First-principles data

Task: estimate the LDA result for CuIr in P4/mmm (remark: doubtful: it includes the strain energy of another functional's geometry).
Answer: formation enthalpy 0.29 eV atom⁻¹

Q: What does r2SCAN give for BiDyOS2 in P4/nmm?
A: The density is 6.98 g/cc and the formation energy with respect to competing phases is 54 meV/atom.

Q: What does the Bethe-Salpeter equation (on r²SCAN's bands) give for phase III KNO3?
A: The BSE binding energy of the lowest singlet exciton is 4.153 eV, the splitting between the lowest singlet and the lowest bright exciton is 3120 meV, the splitting between the lowest singlet and the first non-dark singlet is 1835 meV and the energy of the lowest singlet exciton relative to the lowest triplet is 412.3 meV.

Task: estimate the PBEsol+DMFT at 600 K with a fixed double counting, paramagnetic result for Ti2FeRh in Fm-3m (double counting: fixed, kelvin: 600).
Answer: theoretical paramagnetic-phase band gap from dynamical mean-field theory 0.0 eV, m*/m_band (DMFT) 1.5, electronic specific heat coefficient γ per formula unit from dynamical mean-field theory 15.7 mJ/(mol K²), maximum persistent local magnetic moment along one axis in the paramagnetic state (DMFT) 0.6 μ_B and largest unscreened (instantaneous) local moment along one axis within DMFT 1.82 μ_B

Task: estimate the PBE result for K2HgSiS4 in I-4.
Answer: formation enthalpy -0.86 eV atom⁻¹

Task: estimate the PBEsol result for HfGeO4 in Cmmm.
Answer: elastic-constant Debye temperature TD 569.5 K

Task: estimate the r2SCAN result for Mg3BaGe2 in P4/nmm.
Answer: magnetic moment 0.00 Bohr magnetons per atom

Task: estimate the MACE-MPA-0 (machine-learned potential) result for TaZrCN in P4/mmm.
Answer: modulus of rigidity (Hill average) 156.5 GPa, Hill-averaged Young's modulus 400.8 GPa, elastic modulus C11 536.9 GPa, elastic modulus C12 242.9 GPa, elastic modulus C13 161.9 GPa and elastic modulus C33 534.8 GPa